Calculated properties

r2SCAN predicts that crystalline Zr3TiN4 deposited on Al2O3, with 2 interfacial O atoms per nm² (remark: a learned potential made the glass) has a work function of the parted electrode of 4.750 eV and a unrelaxed work of separation of 3.574 J/m².